| crystal | space group | system | theory | remark | result |
|---|---|---|---|---|---|
| GeTe | Cmc21 | on the lattice of SiTe | rVV10 | - | wavenumber of the lowest-lying optical phonon at the Brillouin zone centre (negative if imaginary) 15.66 cm-1 |
| Li6NiF8 | Fm-3m | - | r²SCAN+U | - | Weiss constant θ -3.9 K |
| CuAuF4 | P-1 | - | r²SCAN | - | hole mass along an axis tilted 12° from [101] 5.6 m_0; hole mass along an axis tilted 17° from [10−1] 24 m_0; effective mass of holes at 8° to the ac-plane normal 45 m_0 |
| MoSeS | P-3m1 | - | r²SCAN+rVV10 | - | conduction-band effective mass 0.76 m_0 |
| Th2RuSe | R-3m | - | r²SCAN+rVV10 | - | lightness in the CIE L*a*b* color space 72; color coordinate a* 2; b* 5; CIELAB chroma C* 5 |
| monoclinic C4H5LiO2(100) slab | No. 15 | top layer H, then HC, from the bulk band edges | HSE | - | surface electron affinity 1.17 eV |
| orthorhombic C12H8Br2FeN4(010) slab | No. 58 | top layer N, then H | r²SCAN+rVV10 | - | change in distance of the outermost N atoms from the slab midplane on relaxation -0.31 Å |
| orthorhombic Na2PtSe2 | No. 36 | - | r²SCAN | - | square root of the per-axis mean-square displacement (MSD) of Na at 298 K 0.157 Å; square root of the per-axis mean-square displacement (MSD) of Pt at 298 K 0.097 Å; square root of the per-axis mean-square displacement (MSD) of Se at 298 K 0.108 Å |
| hexagonal NdMgGa | No. 189 | - | r²SCAN | - | real part of the dielectric function at 633 nm -2.5; imaginary permittivity ε″ at 633 nm 27 |
| Rb2H2Se | C2/c | - | r²SCAN | - | wavenumber of the lowest-lying optical phonon at the Brillouin zone centre (negative if imaginary) 20.13 cm-1; mean electronic dielectric constant ε_∞ 3.201; directionally averaged long-wavelength refractive index 1.789 |
| rhombohedral Tm6ReO12(0001) slab | No. 148 | top layer 3 O, then 3 O and 3 Tm | r²SCAN | 4f moments left out | magnetization integrated within the sphere around each topmost Re atom 0.10 μB |
| cubic Fe5Co7Si4 | No. 215 | - | r²SCAN | - | formation energy per atom -0.41 eV per atom |